Computed values

Task: estimate the r2SCAN+U result for orthorhombic K3Co2Cl2F5 in Imm2.
Answer: calculated band gap E_g 3.87 eV

Q: What does HSE06 give for CsZnInTe3 in C2/c?
A: The calculated band gap E_g is 2.17 eV.